* Rb3Bi3UTe8 in R-3m: r2SCAN+rVV10 shifted to the HSE06 gap long-wavelength index of refraction 2.80, high-frequency dielectric constant 7.82, refractive index at 589 nm 3.14, optical birefringence (λ → ∞) 0.333, birefringence value (Δn) at λ = 589 nm 0.522, photon energy at which the direct absorption coefficient reaches 1 μm⁻¹ 2.59 eV
* V2OF7 in Cm: r2SCAN+U+rVV10 shifted to the HSE06 gap long-wavelength index of refraction 1.63, high-frequency dielectric constant 2.65, refractive index at 589 nm 1.65, optical birefringence (λ → ∞) 0.128, birefringence value (Δn) at λ = 589 nm 0.136, Abbe number 37
* YWN3 in C2/m: r2SCAN shifted to the HSE06 gap long-wavelength index of refraction 2.76, high-frequency dielectric constant 7.61, refractive index at 589 nm 3.05, optical birefringence (λ → ∞) 0.500, birefringence value (Δn) at λ = 589 nm 0.634, photon energy at which the direct absorption coefficient reaches 1 μm⁻¹ 1.68 eV
* K3Sr(PO4)2 in C2/m: r2SCAN shifted to the HSE06 gap long-wavelength index of refraction 1.82, high-frequency dielectric constant 3.32, optical birefringence (λ → ∞) 0.651, birefringence value (Δn) at λ = 589 nm 0.680, photon energy at which the direct absorption coefficient reaches 1 μm⁻¹ 1.93 eV, calculated onset–gap separation (E_onset − E_gap) 0.00 eV
* MgNi2O4 in I41/a: r2SCAN+U shifted to the HSE06 gap long-wavelength index of refraction 2.41, high-frequency dielectric constant 5.83, refractive index at 589 nm 2.76, optical birefringence (λ → ∞) 0.088, birefringence value (Δn) at λ = 589 nm 0.017, photon energy at which the direct absorption coefficient reaches 1 μm⁻¹ 2.41 eV
* MnGaAlSe4 in I-4: r2SCAN+rVV10 shifted to the HSE06 gap long-wavelength index of refraction 2.44, high-frequency dielectric constant 5.93, refractive index at 589 nm 2.58, optical birefringence (λ → ∞) 0.010, birefringence value (Δn) at λ = 589 nm 0.012, Abbe number 12
* Pb2Cu2Br7 in C2/m: r2SCAN+rVV10 shifted to the HSE06 gap long-wavelength index of refraction 2.47, high-frequency dielectric constant 6.08, optical birefringence (λ → ∞) 0.848, birefringence value (Δn) at λ = 589 nm 1.749, photon energy at which the direct absorption coefficient reaches 1 μm⁻¹ 1.26 eV, calculated onset–gap separation (E_onset − E_gap) 0.06 eV
* FrRb2TaTe4 in I-42m: r2SCAN+rVV10 shifted to the HSE06 gap long-wavelength index of refraction 2.29, high-frequency dielectric constant 5.25, refractive index at 589 nm 2.74, optical birefringence (λ → ∞) 0.019, birefringence value (Δn) at λ = 589 nm 0.096, photon energy at which the direct absorption coefficient reaches 1 μm⁻¹ 2.07 eV
* Y3Al5S12 in Ia-3d: r2SCAN shifted to the HSE06 gap long-wavelength index of refraction 2.38, high-frequency dielectric constant 5.65, refractive index at 589 nm 2.48, Abbe number 18, photon energy at which the direct absorption coefficient reaches 1 μm⁻¹ 3.50 eV, calculated onset–gap separation (E_onset − E_gap) 0.42 eV
* LuCm(PO4)2 in I-4m2: r2SCAN shifted to the HSE06 gap long-wavelength index of refraction 1.76, high-frequency dielectric constant 3.12, refractive index at 589 nm 1.78, optical birefringence (λ → ∞) 0.065, birefringence value (Δn) at λ = 589 nm 0.067, Abbe number 73
* TiVRhIn in F-43m: r2SCAN shifted to the HSE06 gap long-wavelength index of refraction 4.61, high-frequency dielectric constant 21.2, refractive index at 589 nm 6.80, photon energy at which the direct absorption coefficient reaches 1 μm⁻¹ 1.04 eV, calculated onset–gap separation (E_onset − E_gap) 0.41 eV, photon energy at which the direct absorption coefficient reaches 10 μm⁻¹ 1.93 eV
* Bi3TeBr7 in P3m1: r2SCAN+rVV10 shifted to the HSE06 gap long-wavelength index of refraction 2.49, high-frequency dielectric constant 6.19, refractive index at 589 nm 2.71, optical birefringence (λ → ∞) 0.076, birefringence value (Δn) at λ = 589 nm 0.117, Abbe number 8.1